First-principles data

## barium neptunium selenide Ba2NpSe4 (Pbam)
r²SCAN+rVV10 results
me* (DOS): 4.1 m₀
Nc at room temperature: 2.1e+20 per cm³
energy separation to the next conduction band of the same spin: 0.00 eV
energy distance to the bottom of the conduction band of opposite spin: 0.91 eV
hole eff. mass: 2.0 m₀
m*_DOS,h: 2.3 m₀

## strontium tin selenide Sr2SnSe3 (C2/c)
r²SCAN+rVV10 results
me* (DOS): 1.1 m₀
Nc at room temperature: 2.9e+19 per cm³
energy separation to the next conduction band: 0.09 eV
hole eff. mass: 0.55 m₀
m*_DOS,h: 3.5 m₀
effective valence band density of states (300 K): 1.7e+20 per cm³

## K3VO8 (I-42m)
DFT-r2SCAN results
me* (DOS): 5.1 m₀
Nc at room temperature: 2.9e+20 per cm³
energy separation to the next conduction band: 1.95 eV
hole eff. mass: 5.7 m₀
m*_DOS,h: 8.6 m₀
effective valence band density of states (300 K): 6.3e+20 per cm³

## CuC2O4·3H2O (Pcca)
r²SCAN+rVV10 results
me* (DOS): 22 m₀
Nc at room temperature: 2.6e+21 per cm³
energy separation to the next conduction band of the same spin: 0.00 eV
hole eff. mass: 46 m₀
m*_DOS,h: 23 m₀
effective valence band density of states (300 K): 2.7e+21 per cm³

## barium scandium aluminum oxide Ba7Sc6Al2O19 (P6_3/mmc)
DFT-r2SCAN results
me* (DOS): 1.2 m₀
Nc at room temperature: 3.2e+19 per cm³
energy separation to the next conduction band: 0.00 eV
hole eff. mass: 2.0 m₀
m*_DOS,h: 2.1 m₀
effective valence band density of states (300 K): 7.6e+19 per cm³

## C9H8N2O2S (P2_1)
r²SCAN+rVV10 results
me* (DOS): 5.0 m₀
Nc at room temperature: 2.8e+20 per cm³
energy separation to the next conduction band: 0.00 eV
hole eff. mass: 5.1 m₀
m*_DOS,h: 9.8 m₀
effective valence band density of states (300 K): 7.7e+20 per cm³

## SrLaVO4 (I4mm)
r²SCAN+U results
me* (DOS): 2.2 m₀
Nc at room temperature: 8.5e+19 per cm³
energy separation to the next conduction band of the same spin: 0.88 eV
hole eff. mass: 9.4 m₀
m*_DOS,h: 12 m₀
effective valence band density of states (300 K): 1.1e+21 per cm³

## WYO4Br (P-1)
DFT-r2SCAN results
me* (DOS): 1.7 m₀
Nc at room temperature: 5.3e+19 per cm³
energy separation to the next conduction band: 0.15 eV
hole eff. mass: 1.2 m₀
m*_DOS,h: 5.8 m₀
effective valence band density of states (300 K): 3.5e+20 per cm³

## cesium strontium copper bromide CsSrCuBr4 (P2_1/m)
r²SCAN+rVV10 results
me* (DOS): 0.35 m₀
Nc at room temperature: 5.1e+18 per cm³
energy separation to the next conduction band: 1.17 eV
hole eff. mass: 3.4 m₀
m*_DOS,h: 5.1 m₀
effective valence band density of states (300 K): 2.9e+20 per cm³

## NiBaIO6 (P312)
DFT-r2SCAN results
me* (DOS): 6.4 m₀
Nc at room temperature: 4.1e+20 per cm³
energy separation to the next conduction band of the same spin: 2.18 eV
energy distance to the bottom of the conduction band of opposite spin: 0.94 eV
hole eff. mass: 5.5 m₀
m*_DOS,h: 3.8 m₀

## yttrium silver bismuth oxide Y2AgBiO6 (R3)
DFT-r2SCAN results
me* (DOS): 0.54 m₀
Nc at room temperature: 1e+19 per cm³
energy separation to the next conduction band: 3.44 eV
hole eff. mass: 7.6 m₀
m*_DOS,h: 13 m₀
effective valence band density of states (300 K): 1.2e+21 per cm³

## NdTeCl (P4/nmm)
r²SCAN+rVV10 results
me* (DOS): 0.42 m₀
Nc at room temperature: 6.8e+18 per cm³
energy separation to the next conduction band: 1.32 eV
hole eff. mass: 0.42 m₀
m*_DOS,h: 1.1 m₀
effective valence band density of states (300 K): 2.9e+19 per cm³

## barium lanthanum titanium oxide Ba2La4Ti5O18 (R3m)
DFT-r2SCAN results
me* (DOS): 5.6 m₀
Nc at room temperature: 3.3e+20 per cm³
energy separation to the next conduction band: 0.00 eV
hole eff. mass: 3.5 m₀
m*_DOS,h: 6.1 m₀
effective valence band density of states (300 K): 3.8e+20 per cm³

## barium ruthenium iridium oxide BaRuIrO6 (P312)
DFT-r2SCAN results
me* (DOS): 3.6 m₀
Nc at room temperature: 1.7e+20 per cm³
energy separation to the next conduction band of the same spin: 0.00 eV
hole eff. mass: 24 m₀
m*_DOS,h: 23 m₀
effective valence band density of states (300 K): 2.8e+21 per cm³

## potassium manganese chromium sulfide K2MnCr2S6 (C2/m)
DFT-r2SCAN results
me* (DOS): 3.2 m₀
Nc at room temperature: 1.4e+20 per cm³
energy separation to the next conduction band of the same spin: 0.07 eV
energy distance to the bottom of the conduction band of opposite spin: 0.43 eV
hole eff. mass: 5.0 m₀
m*_DOS,h: 6.7 m₀

## NiTlCs2OF5 (I4mm)
r²SCAN+U results
me* (DOS): 0.65 m₀
Nc at room temperature: 1.3e+19 per cm³
energy separation to the next conduction band of the same spin: 0.92 eV
hole eff. mass: 2.8 m₀
m*_DOS,h: 11 m₀
effective valence band density of states (300 K): 8.9e+20 per cm³

## Tb(SeO3)F (P21/m)
DFT-r2SCAN results
me* (DOS): 2.3 m₀
Nc at room temperature: 8.5e+19 per cm³
energy separation to the next conduction band: 1.01 eV
hole eff. mass: 2.2 m₀
m*_DOS,h: 4.2 m₀
effective valence band density of states (300 K): 2.1e+20 per cm³

## potassium gadolinium iron oxide KGdFeO3 (Cmcm)
r²SCAN+U results
me* (DOS): 0.42 m₀
Nc at room temperature: 6.8e+18 per cm³
energy separation to the next conduction band of the same spin: 0.37 eV
energy distance to the bottom of the conduction band of opposite spin: 0.55 eV
hole eff. mass: 6.1 m₀
m*_DOS,h: 4.4 m₀

## rubidium neptunium plutonium telluride Rb3Np2PuTe6 (P-31m)
r²SCAN+rVV10 results
me* (DOS): 13 m₀
Nc at room temperature: 1.1e+21 per cm³
energy separation to the next conduction band of the same spin: 0.03 eV
hole eff. mass: 1.2 m₀
m*_DOS,h: 2.0 m₀
effective valence band density of states (300 K): 7.1e+19 per cm³

## Bi6AtO12 (R-3)
r²SCAN+rVV10 results
me* (DOS): 3.9 m₀
Nc at room temperature: 1.9e+20 per cm³
energy separation to the next conduction band of the same spin: 2.45 eV
energy distance to the bottom of the conduction band of opposite spin: 2.51 eV
hole eff. mass: 4.3 m₀
m*_DOS,h: 5.2 m₀

## MnI2 (P-3m1)
r²SCAN+U+rVV10 results
me* (DOS): 4.0 m₀
Nc at room temperature: 2e+20 per cm³
energy separation to the next conduction band of the same spin: 0.49 eV
hole eff. mass: 1.9 m₀
m*_DOS,h: 4.5 m₀
effective valence band density of states (300 K): 2.4e+20 per cm³

## SnSrGeO5 (C2/c)
DFT-r2SCAN results
me* (DOS): 0.35 m₀
Nc at room temperature: 5.2e+18 per cm³
energy separation to the next conduction band: 2.65 eV
hole eff. mass: 3.4 m₀
m*_DOS,h: 8.3 m₀
effective valence band density of states (300 K): 6e+20 per cm³

## C15H17ClCuN2O2 (P-1)
r²SCAN+rVV10 results
me* (DOS): 16 m₀
Nc at room temperature: 1.6e+21 per cm³
energy separation to the next conduction band of the same spin: 0.77 eV
hole eff. mass: 27 m₀
m*_DOS,h: 14 m₀
effective valence band density of states (300 K): 1.4e+21 per cm³

## TaAgO2F2 (P2_1/m)
DFT-r2SCAN results
me* (DOS): 0.91 m₀
Nc at room temperature: 2.2e+19 per cm³
energy separation to the next conduction band: 0.17 eV
hole eff. mass: 5.6 m₀
m*_DOS,h: 7.9 m₀
effective valence band density of states (300 K): 5.6e+20 per cm³